Calculated properties

At the DFT (PBEsol) level, Pt2PbSrBa2O6 (space group Cm) ((010) in-plane biaxial strain of +0.8%) shows a min. optical phonon freq. at Γ (imag. as negative) of 32.56 cm-1.